(010)-oriented orthorhombic Pb5Se4Te surface (space group Immm), d_slab = 9.3 Å by r2SCAN → surface energy γ 0.26 J/m2
MgPb2S2Se (space group P3m1), (11-20) surface, 10.1 Å film by HSE06 → surface energy γ 0.39 J/m2
MgBe2O3 (space group Cmc21), (310) surface by r2SCAN → surface energy γ 1.44 J/m2
(11-20)-oriented trigonal SrCaAu2Zn2 surface (space group P-3m1), d_slab = 6.8 Å by BEEF-vdW (remark: doubtful: it includes the strain energy of another functional's geometry) → surface energy γ 0.76 J/m2
(0001)-oriented rhombohedral Ca2NI surface (space group R-3m) by r2SCAN+rVV10 → surface energy γ 0.50 J/m2
monoclinic bismuth nickelate (BiNiO3) (space group P21/c), (010) surface plane by r2SCAN → surface energy γ 0.93 J/m2
orthorhombic thallium nickelate (TlNiO3) (space group Pnma), (121) surface plane, terminated by O over 3 O by r2SCAN → surface energy γ 0.96 J/m2
(111)-oriented cubic Ni9Cu3Zn4N4 surface (space group Pm-3m), spin-paired calculation by r2SCAN → surface energy γ 1.62 J/m2
NbO2 (space group P21/c), (100) surface by r2SCAN+rVV10 → surface energy γ 1.44 J/m2
SrCuP3 (space group P212121), (010) surface by r2SCAN → surface energy γ 0.61 J/m2
(010)-oriented monoclinic Cu2ZnSnSeTe3 surface (space group Cm), d_slab = 12.7 Å by LDA (remark: doubtful: it includes the strain energy of another functional's geometry) → surface energy γ 0.62 J/m2
(11-20)-oriented rhombohedral NaCrSe2 surface (space group R3m), d_slab = 9.3 Å by rMS-RPBEl (remark: doubtful: it includes the strain energy of another functional's geometry) → surface energy γ 0.59 J/m2